DFT results

DFT-r2SCAN predicts that Co66Nb18Ta16 glass (at.%) (remark: a learned potential made the glass) has a harmonic heat capacity at 100 K of 0.181 kJ/(kg K), a harmonic heat capacity at 150 K of 0.232 kJ/(kg K), a harmonic heat capacity at 200 K of 0.256 kJ/(kg K), a harmonic heat capacity at 250 K of 0.269 kJ/(kg K), a harmonic heat capacity at room temperature of 0.276 kJ/(kg K) and a harmonic heat capacity at 400 K of 0.284 kJ/(kg K). r2SCAN+rVV10 gives amorphous C64B18Si18 at 2.051 g/cm³ (remark: a learned potential made the glass) a harmonic heat capacity at 500 K of 1.21 kJ/(kg K) and a harmonic heat capacity at 600 K of 1.32 kJ/(kg K). r2SCAN+rVV10 gives amorphous Al0.42Ba0.34B0.24O1.122N0.139 (remark: a learned potential made the glass) a harmonic heat capacity at 100 K of 0.219 kJ/(kg K), a harmonic heat capacity at 150 K of 0.304 kJ/(kg K), a harmonic heat capacity at 200 K of 0.373 kJ/(kg K), a harmonic heat capacity at 250 K of 0.429 kJ/(kg K), a harmonic heat capacity at room temperature of 0.474 kJ/(kg K) and a harmonic heat capacity at 400 K of 0.539 kJ/(kg K). r2SCAN+rVV10 gives amorphous Ge18As39Te28Se15 (at.%) (remark: a learned potential made the glass) a harmonic heat capacity at 100 K of 0.198 kJ/(kg K), a harmonic heat capacity at 150 K of 0.234 kJ/(kg K), a harmonic heat capacity at 200 K of 0.251 kJ/(kg K), a harmonic heat capacity at 250 K of 0.260 kJ/(kg K), a harmonic heat capacity at room temperature of 0.265 kJ/(kg K) and a harmonic heat capacity at 400 K of 0.270 kJ/(kg K). r2SCAN+rVV10 predicts that amorphous (ZrO2)0.864(Y2O3)0.136 (remark: a learned potential made the glass) has a harmonic heat capacity at 100 K of 0.178 kJ/(kg K), a harmonic heat capacity at 150 K of 0.281 kJ/(kg K), a harmonic heat capacity at 200 K of 0.360 kJ/(kg K), a harmonic heat capacity at 250 K of 0.417 kJ/(kg K), a harmonic heat capacity at room temperature of 0.457 kJ/(kg K) and a harmonic heat capacity at 400 K of 0.508 kJ/(kg K). r2SCAN+rVV10 predicts that amorphous (Ga2O3)0.28(GeO2)0.4(WO3)0.267(In2O3)0.053 (remark: a learned potential made the glass) has a harmonic heat capacity at 500 K of 0.498 kJ/(kg K) and a harmonic heat capacity at 600 K of 0.518 kJ/(kg K). r2SCAN+rVV10 predicts that amorphous Si56H44 (density 1.948 g/cm³) (remark: a learned potential made the glass) has a harmonic heat capacity at 100 K of 0.340 kJ/(kg K), a harmonic heat capacity at 150 K of 0.525 kJ/(kg K), a harmonic heat capacity at 200 K of 0.689 kJ/(kg K), a harmonic heat capacity at 250 K of 0.820 kJ/(kg K), a harmonic heat capacity at room temperature of 0.922 kJ/(kg K) and a harmonic heat capacity at 400 K of 1.06 kJ/(kg K). r2SCAN+rVV10 gives amorphous Sb24S76 (at.%) (remark: a learned potential made the glass) a harmonic heat capacity at 500 K of 0.448 kJ/(kg K) and a harmonic heat capacity at 600 K of 0.453 kJ/(kg K). r2SCAN+rVV10 gives amorphous Ge16Si7As9Se68 (at.%) (remark: a learned potential made the glass) a harmonic heat capacity at 500 K of 0.328 kJ/(kg K) and a harmonic heat capacity at 600 K of 0.331 kJ/(kg K).